DFT results

At the r2SCAN+rVV10 level, monoclinic GeTaWS₇ [Pm] shows a cell volume V (80 atoms) of 1660 Å³. At the DFT (PBEsol) level, cubic Ce₆LuGa [Fm-3m] shows a unit cell volume (32 atoms) of 777.9 Å³. At the r2SCAN+rVV10 level, trigonal silicon telluride (Si₂Te₃) [P-31m] shows a unit cell volume (10 atoms) of 329.5 Å³. According to hybrid DFT (HSE06), Bi2Sb4As3Se3 [P-1] has a unit-cell volume of 312.3 Å³ and a number of formula units Z of 1.